First-principles data

formula & space group & theory & remark & result \\
\hline
triclinic C$_{10}$H$_{8}$Cl$_{2}$AgI$_{2}$N$_{2}$ & P-1 & r2SCAN+D3(BJ) & - & volume of the conventional unit cell (Z = 1) 342.1 Å³ \\
trigonal F$_{6}$LiRhSr & P312 & LDA & - & volume of the conventional unit cell 117.7 Å³; number of atoms in the cell 9; volume per atom 13.07 Å³ \\
rhombohedral InSc$_{2}$Se & R-3m & PBEsol & - & volume of the conventional unit cell (hexagonal axes) 260.5 Å³; number of atoms in the cell 12; volume per atom 21.71 Å³ \\
tetragonal AgSeTl & P4/nmm & rev-vdW-DF2 & - & volume of the conventional unit cell 152.1 Å³; number of formula units Z 2 \\
rhombohedral Au$_{3}$C$_{6}$Li$_{2}$Na & R32 & r2SCAN & - & volume of the conventional unit cell (hexagonal axes, Z = 3) 642.6 Å³; volume per atom 17.85 Å³ \\
monoclinic CaMoO$_{4}$ & P2/c & PBEsol & doubtful: it relaxed to a cell whose proportions differ from the given one's by over 8% & volume of the conventional unit cell 151.0 Å³; number of atoms in the cell 12; volume per atom 12.58 Å³ \\
triclinic I$_{4}$La & P-1 & rev-vdW-DF2 & - & volume of the conventional unit cell 422.4 Å³; number of atoms in the cell 10 \\
ScRu4Ge2 & P42/mnm & PBEsol & - & volume of the conventional unit cell 213.8 Å³; number of atoms in the cell 14 \\
orthorhombic Ba$_{4}$BiO$_{8}$Sb & Cmmm & r2SCAN & - & volume of the conventional unit cell (Z = 2) 495.5 Å³; volume per atom 17.70 Å³ \\
NbAg2Zn3 & P4/mmm & r2SCAN & - & volume of the conventional unit cell (Z = 1) 94.14 Å³; volume per atom 15.69 Å³ \\
rhombohedral AuCNb$_{2}$ & R-3m & SevenNet-0 (machine-learned potential) & - & volume of the conventional unit cell (hexagonal axes) 187.0 Å³; number of formula units Z 3; volume per atom 15.59 Å³ \\
Y2Ga3N5 & Immm & PET-MAD-S 1.6 (machine-learned potential) & - & volume of the conventional unit cell (20 atoms) 234.2 Å³ \\
Zn4Ga2Al & R-3m & r2SCAN & - & volume of the conventional unit cell (hexagonal axes) 333.9 Å³; number of atoms in the cell 21 \\
Hg3Zn5Se8 & P-4 & r2SCAN+rVV10 & - & volume of the conventional unit cell 394.6 Å³; number of atoms in the cell 16; volume per atom 24.66 Å³ \\
orthorhombic CuS$_{2}$ & Pnnm & r2SCAN+rVV10 & - & volume of the conventional unit cell 96.84 Å³; number of formula units Z 2; volume per atom 16.14 Å³ \\
CoNi & P4/mmm & PBEsol & - & volume of the conventional unit cell 62.16 Å³; number of atoms in the cell 6 \\
rhombohedral Bi$_{2}$Pb$_{3}$Se$_{6}$ & R-3m & rVV10 & - & volume of the conventional unit cell (hexagonal axes) 995.4 Å³; number of formula units Z 3 \\
rhombohedral Ru$_{4}$Sc$_{3}$V & R-3m & r2SCAN & - & volume of the conventional unit cell (hexagonal axes, 24 atoms) 370.6 Å³ \\
trigonal ordered ZnSe$_{0.5}$Te$_{0.5}$ & P3m1 & PBE & - & volume of the conventional unit cell 106.2 Å³; number of atoms in the cell 4; volume per atom 26.56 Å³ \\
Ba2GdCu3O7 & Pmmm & r2SCAN & - & volume of the conventional unit cell 173.7 Å³; number of formula units Z 1; volume per atom 13.36 Å³ \\
tetragonal LaO$_{4}$ScZn & I4mm & CHGNet 0.3.0 (machine-learned potential) & - & volume of the conventional unit cell 180.7 Å³; number of atoms in the cell 14 \\
rhombohedral Na$_{2}$S$_{6}$Ta$_{3}$ & R32 & r2SCAN & - & volume of the conventional unit cell (hexagonal axes, Z = 6) 1270 Å³ \\
cubic CsORb & F-43m & r2SCAN & - & volume of the conventional unit cell (12 atoms) 338.3 Å³ \\
Li2Ga2TaVS8 & C2/m & PBEsol & - & volume of the conventional unit cell (Z = 2) 522.3 Å³ \\
rhombohedral ordered Cs$_{0.6}$K$_{0.4}$Au & R-3m & r2SCAN & - & volume of the conventional unit cell (hexagonal axes, 30 atoms) 1078 Å³; volume per atom 35.93 Å³ \\
monoclinic ordered ZnTe$_{0.25}$Se$_{0.25}$S$_{0.5}$ & Cm & PBEsol & - & volume of the conventional unit cell 352.3 Å³; number of atoms in the cell 16 \\
BaMn2Ge2 & I4/mmm & PET-OMat-S (machine-learned potential) & - & volume of the conventional unit cell 217.4 Å³; number of formula units Z 2 \\
Ta2NbW5 & Fmm2 & SOGGA & - & volume of the conventional unit cell (32 atoms) 518.1 Å³; volume per atom 16.19 Å³ \\
beta-Ge$_{3}$N$_{4}$ & P6$_{3}$/m & LDA & - & volume of the conventional unit cell 166.5 Å³; number of formula units Z 2 \\
HgZnSSe & P3m1 & LDA & - & volume of the conventional unit cell 370.3 Å³; number of formula units Z 4 \\
orthorhombic Se$_{5}$V$_{2}$ & Cmmm & PBE & - & volume of the conventional unit cell 364.6 Å³; number of atoms in the cell 14; volume per atom 26.04 Å³ \\
trigonal Cd$_{2}$GeRh$_{3}$ & P-3m1 & r2SCAN & - & volume of the conventional unit cell (6 atoms) 92.10 Å³ \\